Simulation summary

When tetragonal Hf2 Mo2 W3 Zn1 (P4/mmm) is calculated with DFT-r2SCAN, the calculated E_gap is 0.00 eV.
When orthorhombic N3 P1 Zn2 (Cmc21) is calculated with DFT-r2SCAN, the mean Zn Bader volume is 10.1 Å³, the mean P Bader volume is 3.6 Å³ and the mean N Bader volume is 13.0 Å³.
When tetragonal Co1 Sc1 Ti1 (P4/nmm) is calculated with DFT-r2SCAN, the imaginary part of the dielectric constant due to interband transitions at 3 eV is 22 and the imaginary part of the dielectric constant due to interband transitions at 5 eV is 6.9.
When monoclinic Nd1 S6 Tm3 (P21/m) is calculated with DFT-r2SCAN, the phonon cut-off frequency ν_max is 355 cm-1, the highest zone-center longitudinal optical phonon frequency is 355 cm-1, the average phonon wavenumber is 187 cm-1, the Debye temperature from the mean phonon frequency is 358 K, the largest frequency gap in the phonon band structure is 10 cm-1 and the ZPVE is 34.7 meV/atom.
We ran r2SCAN+rVV10 on BaUS3 (Imma) and found that its spontaneous magnetization is 0.17 T.
When Ca2Ni2In (Immm) is calculated with DFT-r2SCAN, the G is 26.9 GPa, the tensile modulus is 70.6 GPa, the Poisson's ratio is 0.31, the crystal density is 4.99 g/cc, the hydrostatic bulk modulus is 60.1 GPa and the universal elastic anisotropy index is 0.39.
We ran r2SCAN+U on majindeite (Mg2Mo3O8) and found that its lattice vibrational free energy at 50 K is 77 meV/atom, its lattice vibrational free energy at 100 K is 77 meV/atom, its lattice vibrational free energy at 200 K is 71 meV/atom, its lattice vibrational free energy at 298 K is 60 meV/atom, its lattice vibrational free energy at 600 K is -10 meV/atom and its lattice vibrational free energy at 1000 K is -157 meV/atom.
We ran DFT-r2SCAN on tetragonal Ga1 Mn2 Zn1 (I4/mmm) and found that its calculated E_gap is 0.00 eV.